Calculated properties

| Compound | Symmetry | Theory | Mean energy for a set of vacant lattice sites [eV] |
|---|---|---|---|
| Sc4Hf3ZrFe16 | Cmm2 | r²SCAN | 3.20 |
| Ni8Ir | I4/mmm | r²SCAN | 1.42 |
| CaLa2Bi2 | P4/mbm | GGA-PBEsol | 1.73 |